Computed values

Ca4Ga3Sn in Pmm2, orthorhombic by r²SCAN -> wavelength of the dip in reflectivity 450 nm, dip reflectance 40 %
Rb3OsBr2F6 in P-3m1 by r²SCAN -> Os–F nearest-neighbor distance 1.89 Å, Rb–F nearest-neighbor distance 3.24 Å, Rb–Br nearest-neighbor distance 3.35 Å